First-principles data

r2SCAN gives CsAgMgTe2 (I-4m2) (-1.5% uniaxial strain along [100]) a unit cell dimension c of 16.09 Å, a calculated density of 5.129 g/cm3, a mean nearest-neighbour (NN) spacing of 3.077 Å, a shortest Te nearest-neighbour distance of 2.852 Å, a maximum first-shell bond length around tellurium of 2.865 Å and a mean transverse strain ε$_{trans}$ of 0.344 %.

r2SCAN predicts that IrCo2Ga (F-43m) has an E$_{form}$ of -0.16 eV atom⁻¹.

r2SCAN+rVV10 gives AcBr$_{3}$ (P6$_{3}$/m) a K$_{0}$ of 30 GPa.

HSE06 predicts that GdFe$_{3}$B$_{4}$O$_{12}$ (P3$_{1}$21) has a maximum absolute site-projected moment within Gd spheres of 6.90 μ_B and a maximum absolute site-projected moment within Fe spheres of 4.07 μ_B.

r2SCAN gives HgZnSeTe (P3m1) a lowest Γ-point phonon frequency excluding acoustic modes (imaginary reported as negative) of 20.67 cm^-1.

r2SCAN gives Al$_{3}$Pt$_{5}$La$_{2}$ (Ibam) a density of states at the Fermi level with spin-orbit coupling of 0.54 per eV per atom and an atomization energy per atom with SOC of 5.55 eV atom⁻¹.

r2SCAN gives NbHf$_{2}$C$_{3}$ (Immm) a shear modulus of 208 GPa and an elastic modulus (E) of 496 GPa.

r2SCAN+rVV10 predicts that KFr$_{2}$SbI$_{6}$ (Fm$\bar{3}$m) has an EFG tensor eigenvalue V$_{zz}$ for Fr of 0.00 ×10²¹ V/m², an EFG tensor eigenvalue V$_{zz}$ for K of 0.00 ×10²¹ V/m², an EFG tensor eigenvalue V$_{zz}$ for Sb of 0.00 ×10²¹ V/m², an EFG tensor eigenvalue V$_{zz}$ for I of 36.1 ×10²¹ V/m², an iodine electric field gradient (EFG) asymmetry parameter of 0.00 and an abs(C$_{Q}$) for I of 601 MHz.